Simulation summary

Within DFT-PBEsol, intermetallic AuIn (Pm-3m, no. 221) is found to have a volume of the conventional unit cell of 39.95 Å³ and a number of formula units Z of 1.